Computed values

At the r²SCAN level, Eu3N2Cl (P63/mmc) shows a cell volume per atom of 19.4 Å³ per atom. According to r2SCAN+rVV10, PdBi (Cmcm, No. 63) has a formation energy ΔE_cp relative to the most competing phases of 34 meV per atom and a DOS at the Fermi level of 0.42 per eV per atom.